Simulation summary

Within SevenNet-0 (machine-learned potential), rhombohedral PbSn2Si (R3m) (remark: doubtful: it relaxed to a cell whose proportions differ from the given one's by over 8%) is found to have a cell volume V (hexagonal axes) of 399.6 Å³ and a number of atoms in the cell of 12. Within DFT (r2SCAN), hexagonal BeIr3Sc3Si2 (P-62m) is found to have a cell volume V (9 atoms) of 134.9 Å³. L21 AlRu2Ti was studied in DFT (r2SCAN), where its cell volume V (Z = 4) equals 221.8 Å³. monoclinic ordered Mg0.5Zn0.5O (Cm) was studied in rigid-ion Morse (force field), where its cell volume V (24 atoms) equals 284.3 Å³. Al2O3 (Pbcn) was studied in DFT (PBEsol), where its cell volume V equals 169.1 Å³ and its number of formula units Z equals 4. Within DFT (r2SCAN), tetragonal W2Co2Sr3O12 (P-4m2) is found to have a cell volume V of 222.5 Å³ and a number of formula units Z of 1. Within DFT (r2SCAN), rhombohedral AlGa3BSb5 (R3m) is found to have a cell volume V (hexagonal axes, Z = 3) of 805.2 Å³ and a volume per atom of 26.84 Å³. rhombohedral HgTlF3 (R3c) was studied in DFT (r2SCAN), where its cell volume V (hexagonal axes) equals 531.3 Å³ and its number of atoms in the cell equals 30. Na2NiRhO6 (C2/c) was studied in r2SCAN+U, where its cell volume V (40 atoms) equals 532.8 Å³. Within hybrid DFT (HSE06), ZnSnAs2 (R3m) is found to have a cell volume V (hexagonal axes, Z = 3) of 306.5 Å³ and a volume per atom of 25.54 Å³. tetragonal SnHfO4 (P-4m2) was studied in CHGNet 0.3.0 (machine-learned potential), where its cell volume V (6 atoms) equals 69.74 Å³. Within vdW-DF2, hexagonal Nb3Ti3GeSi2 (P-62m) is found to have a cell volume V of 153.1 Å³ and a number of formula units Z of 1.